DFT results

According to DFT-r2SCAN, Cu2SO4 (C2/c) has an electron mass (at 14° from the normal to the ab plane) of 0.49 m_e, an electron mass (along b) of 0.93 m_e and an electron mass (at 14° from a) of 1.3 m_e. At the r2SCAN+rVV10 level, NiRb2Sb2 (No. 63) shows an electron mass (along a) of 0.10 m_e, an electron mass (along c) of 0.85 m_e and an electron mass (along b) of 24 m_e.